At the WC level, B2NP in Pmn21 shows a volume of the conventional unit cell of 68.48 Å³, a number of atoms in the cell of 8 and a volume per atom of 8.560 Å³.

At the r2SCAN meta-GGA level, CaSmSi2 in Pmmn shows a cell volume (Z = 2) of 186.9 Å³.

At the r2SCANh level, Mg31Ti8SnN32 in P1 shows a cell volume (72 atoms) of 854.6 Å³.

At the r2SCAN meta-GGA level, Ta8Pd in I4/mmm shows a unit cell volume (18 atoms) of 317.4 Å³ and a volume per atom of 17.63 Å³.

According to HSE06 hybrid DFT, In4NP2As in Cm has a volume of the conventional unit cell of 373.2 Å³ and a number of formula units Z of 2.

At the DFT-LDA level, Co2PF in R3m (remark: doubtful) shows a unit-cell volume (hexagonal axes, Z = 3) of 130.2 Å³.

According to GGA-PBE, ullmannite-type PdSbS has a cell volume of 246.1 Å³ and a number of formula units Z of 4.

According to PW91, AgInSe2 in I4/mcm has a cell volume of 390.3 Å³ and a number of atoms in the cell of 16.

At the r2SCAN meta-GGA level, PmAl3 in R-3m shows a unit cell volume (hexagonal axes) of 736.2 Å³ and a number of formula units Z of 9.

According to r2SCAN+D3(BJ), ordered Mo0.25W0.75S1.75Te0.25 in P3m1 has a volume of the unit cell (12 atoms) of 225.1 Å³.

According to PBE+D3, Sn3PbO8 in Immm has a unit cell volume of 317.8 Å³ and a number of atoms in the cell of 24.

At the GGA-PBEsol level, CaAgS2 in P4/mmm shows a cell volume V of 79.90 Å³ and a number of formula units Z of 1.

At the HSE12s level, Sc2Cu3In2 in R-3m shows a unit cell volume (hexagonal axes, 21 atoms) of 395.4 Å³.

According to r2SCAN meta-GGA, AuInO2 in P6_3/mmc has a unit-cell volume of 118.0 Å³ and a number of atoms in the cell of 8.

At the r2SCAN+rVV10 level, Li2PbGe in Fm-3m shows a cell volume of 295.8 Å³ and a number of formula units Z of 4.

According to GGA-PBEsol, ordered Ba0.5Sr0.5HfO3 in Fm-3m has a cell volume V (40 atoms) of 568.7 Å³.

At the r2SCAN meta-GGA level, WO3 in P6 shows a volume of the conventional unit cell of 1447 Å³ and a number of atoms in the cell of 72.

According to GGA-PBEsol, Mn2InB2 in Cmmm has a unit cell volume (Z = 2) of 101.8 Å³.

According to GGA-PBEsol, Pt3Fe in C2/m has a unit cell volume (Z = 2) of 114.6 Å³.

According to r2SCAN meta-GGA, SnVO2 in C2/m has a volume of the unit cell of 217.3 Å³ and a number of atoms in the cell of 16.

According to AM05, ordered Mg0.5Zn0.25Hg0.25Te in Pm has a cell volume V (8 atoms) of 259.3 Å³.

At the GGA-PBEsol level, Ti4CN3 in Pmmm shows a unit cell volume (16 atoms) of 150.9 Å³.

According to MACE-MPA-0 (machine-learned potential), CsRb3Gd4Te8 in R-3m has a cell volume V (hexagonal axes) of 1906 Å³ and a number of formula units Z of 3.

According to r2SCAN+rVV10, SnReSe4 in P2/m has a volume of the unit cell (6 atoms) of 141.8 Å³.

According to GGA-PBE, TiNbBe2 in Fm-3m has a conventional cell volume (Z = 4) of 208.6 Å³.

At the GGA-PBEsol level, HfZrN2 in P4/mmm shows a cell volume V of 46.24 Å³ and a number of formula units Z of 1.

According to GGA-PBEsol, Y4Ge3 in I-43d has a unit cell volume of 667.5 Å³ and a number of atoms in the cell of 28.

According to MACE-MPA-0+D3(BJ) (machine-learned potential), monoclinic HfO2 in P2_1/c has a volume of the conventional unit cell of 138.8 Å³ and a number of atoms in the cell of 12.

According to SCAN+rVV10, Pb4ZnSeTe4 in I4/mmm has a unit-cell volume of 634.5 Å³ and a number of formula units Z of 2.

At the r2SCAN meta-GGA level, Al2YSc3O9 in P3m1 shows a conventional cell volume of 161.1 Å³ and a number of atoms in the cell of 15.

According to r2SCAN+SOC, YRu2Cu2C in P4/mmm has a unit cell volume of 86.48 Å³ and a number of atoms in the cell of 6.

According to CHGNet 0.3.0 (machine-learned potential), tetragonal perovskite BaTiO3 has a conventional cell volume (5 atoms) of 67.25 Å³ and a volume per atom of 13.45 Å³.